First-principles data

1. BeZnSeTe (space group P3m1), -1.5% biaxial strain in the (0001) plane, other dimensions held: PBEsol E_strained − E_unstrained 5.906 meV per atom, direction-averaged in-plane stress σ_ip (positive for tension) -2.491 GPa
2. cubic strontium cobalt manganese oxide Sr2CoMnO6 (space group Fm-3m): r2SCAN+U mass density 5.63 g/cm^3, ΔE vs. competing phases 64 meV per atom, electronic DOS g(E_F) 0.41 per eV per atom